crystal & symmetry & functional & remark & result \\
\hline
Cu2CdSiSeTe3 & Cm & r2SCAN+rVV10+SOC & - & unit cell volume (Z = 2) 418.1 Å³ \\
Sm₃Ga & #221 & r²SCAN & - & volume of the conventional unit cell (Z = 1) 109.2 Å³ \\
NbMoS4 & P-6m2 & GFN1-xTB (tight binding) & - & conventional cell volume 102.3 Å³; number of atoms in the cell 6 \\
CsBiSeTe & #25 & PBE & - & unit cell volume 206.8 Å³; number of formula units Z 1; volume per atom 51.70 Å³ \\
SrSc2O4 & Fd-3m & r²SCAN & - & unit cell volume 793.0 Å³; number of atoms in the cell 56 \\
BeCdHg₄Zn₂Te₈ & #8 & r²SCAN & - & volume of the unit cell (Z = 2) 1023 Å³ \\
NiZnAl2 & P42/mnm & r²SCAN & - & cell volume V 237.9 Å³; number of formula units Z 4 \\
CNTS & #5 & r²SCAN & - & volume of the unit cell (16 atoms) 305.4 Å³ \\
indium sesquioxide & #164 & PBEsol & - & unit-cell volume 61.69 Å³; number of atoms in the cell 5; volume per atom 12.34 Å³ \\
HgGaSe₂ & #121 & PBE & - & unit-cell volume 412.5 Å³; number of formula units Z 4; volume per atom 25.78 Å³ \\
SnSiO₄ & #47 & PBE & - & unit cell volume 125.2 Å³; number of formula units Z 2 \\
Ba₄Sr₈Au₃ & #164 & r²SCAN & - & conventional cell volume 756.6 Å³; number of formula units Z 1 \\
La₂BiAs & #123 & MACE-MPA-0 (machine-learned potential) & - & unit cell volume (4 atoms) 133.7 Å³; volume per atom 33.43 Å³ \\
Sn₂SSe & #166 & PBE & - & unit cell volume (hexagonal axes) 316.7 Å³; number of formula units Z 3 \\
C13H14O3S2 & P21 & r2SCAN+rVV10 & - & cell volume V 640.6 Å³; number of atoms in the cell 64 \\
GaInAsSb & #25 & PBE & - & unit-cell volume 119.4 Å³; number of formula units Z 1 \\
Cs₁₅RbTa₈I₄₈ & #216 & r2SCAN+rVV10 & - & unit cell volume 12060 Å³; number of atoms in the cell 288; volume per atom 41.87 Å³ \\
SrCaNb₂O₆ & #121 & PBEsol & - & cell volume V 251.1 Å³; number of atoms in the cell 20 \\
MoWTi2Si2Ge6 & C2 & GAM & doubtful: it relaxed to a cell whose proportions differ from the given one's by over 8% & cell volume V 340.8 Å³; number of formula units Z 2; volume per atom 14.20 Å³ \\
InAl₂N₃ & #164 & PBE+D3(BJ) & - & volume of the conventional unit cell 140.7 Å³; number of atoms in the cell 12 \\
LiNbO3-type zinc metatitanate & - & r²SCAN & - & unit cell volume (hexagonal axes, 30 atoms) 308.8 Å³ \\
CmGe₂₆Si₂₆P & #160 & r²SCAN & - & cell volume V (hexagonal axes) 3507 Å³; number of atoms in the cell 162 \\
Ba₂Mg₁₆Ag & #160 & r²SCAN & - & volume of the unit cell (hexagonal axes) 1488 Å³; number of formula units Z 3; volume per atom 26.11 Å³ \\
Ge₉As₂Te₉ & #8 & r2SCAN+rVV10 & - & unit cell volume (40 atoms) 1065 Å³ \\
Ni5Cu2Al & Pbam & r²SCAN & - & volume of the conventional unit cell (16 atoms) 174.9 Å³ \\
RhAs₁₁S₁₂Br₁₂ & #1 & HSE06+D3 & - & volume of the conventional unit cell (Z = 1) 848.2 Å³; volume per atom 23.56 Å³ \\
W₂TeSe₃ & #64 & r2SCAN+rVV10 & - & volume of the unit cell 1059 Å³; number of formula units Z 8 \\
Sr2ZrTiO6 & Fm-3m & r²SCAN & - & conventional cell volume (40 atoms) 521.4 Å³; volume per atom 13.03 Å³ \\
FeAuF₅ & #15 & r2SCAN+rVV10 & - & volume of the unit cell (28 atoms) 397.0 Å³ \\
Ti6PdBi & Pm-3 & r²SCAN & - & unit cell volume (Z = 1) 138.1 Å³ \\
TiCo2Al & P4/mmm & EAM (force field) & doubtful: it relaxed to a cell whose proportions differ from the given one's by over 8% & volume of the unit cell 55.49 Å³; number of atoms in the cell 4; volume per atom 13.87 Å³ \\
Sc2GeSe & R-3m & PBEsol & - & volume of the unit cell (hexagonal axes, Z = 3) 240.7 Å³ \\